First-principles data

Task: estimate the DFT-PBEsol result for Pb4S2SeTe (#166) (remark: without LO-TO splitting).
Answer: highest zone-center phonon frequency 216 cm⁻¹

Task: estimate the PET-OMat-S (machine-learned potential) result for Hg5S2SeTe2 (#12) (remark: without LO-TO splitting).
Answer: highest zone-center phonon frequency 193 cm⁻¹